Crystal; Symmetry; Theory; Result
SrRh4Zn8; I4/mmm; r2SCAN meta-GGA; "conventional cell volume 409.5 Å³; number of formula units Z 2"
BaCaBiBr; R-3m; LAK; "conventional cell volume (hexagonal axes) 991.8 Å³; number of formula units Z 6"
Ga4HfGeSi2O14; Cm; MACE-MPA-0 (machine-learned potential); "conventional cell volume 519.6 Å³; number of formula units Z 2; volume per atom 11.81 Å³"
lead(IV) sulfide; Pnnm; GGA-PBEsol; "conventional cell volume (Z = 2) 163.9 Å³; volume per atom 27.31 Å³"
Pd4Au5; I4/mmm; r2SCAN meta-GGA; conventional cell volume (Z = 2) 293.7 Å³
Ca; Im-3m; GGA-PBE; "conventional cell volume 84.26 Å³; number of atoms in the cell 2; volume per atom 42.13 Å³"
Ni3Sb; Pm-3m; GGA-PBEsol; "conventional cell volume 49.89 Å³; number of atoms in the cell 4"
Mg2CdIn2SiO8; Cm; PET-OMAD-S (machine-learned potential); "conventional cell volume 334.9 Å³; number of formula units Z 2; volume per atom 11.96 Å³"
LaYSeS; R3m; HSE06 hybrid DFT; conventional cell volume (hexagonal axes, Z = 3) 292.7 Å³
SnPS3; P21/c; GGA-PBE; conventional cell volume (Z = 4) 485.5 Å³
CSi3; P3m1; GGA-PBE; conventional cell volume (4 atoms) 59.63 Å³
gallium(II) iodide; C2; PET-OMat-S (machine-learned potential); "conventional cell volume 568.2 Å³; number of formula units Z 4"
Sr2CuSbO6; I4/m; r2SCAN meta-GGA; "conventional cell volume 244.2 Å³; number of atoms in the cell 20"
Pd2RuNiGe2; P-6m2; MACE-MPA-0 (machine-learned potential); "conventional cell volume (Z = 1) 84.62 Å³; volume per atom 14.10 Å³"
YCrS3; Pnma; r2SCAN meta-GGA; "conventional cell volume 381.4 Å³; number of formula units Z 4"
PbSi5C3Ge3; Pm; PET-OMat-S (machine-learned potential); "conventional cell volume (Z = 1) 202.1 Å³; volume per atom 16.84 Å³"
iron pyrite (FeS2); -; GGA-PBE; "conventional cell volume 158.9 Å³; number of formula units Z 4"
Hg3SSe2; Cc; GGA-PBEsol; "conventional cell volume (Z = 4) 662.9 Å³; volume per atom 27.62 Å³"
AlB2-type VB2; P6/mmm; PET-OMAD-S (machine-learned potential); "conventional cell volume 22.98 Å³; number of atoms in the cell 3; volume per atom 7.662 Å³"
Ti4Co3IrSb4; P-43m; PET-OMat-S (machine-learned potential); "conventional cell volume 213.1 Å³; number of atoms in the cell 12"
PbCl2; P42/mnm; DFT-LDA; "conventional cell volume 186.1 Å³; number of formula units Z 2; volume per atom 31.02 Å³"
WMoP2Sb2; Cm; r2SCAN meta-GGA; "conventional cell volume 218.6 Å³; number of atoms in the cell 12; volume per atom 18.22 Å³"
TaVO4; Cmmm; r2SCAN meta-GGA; conventional cell volume (12 atoms) 132.8 Å³
scandium oxyiodide; Pmmn; r2SCAN meta-GGA; conventional cell volume (6 atoms) 143.1 Å³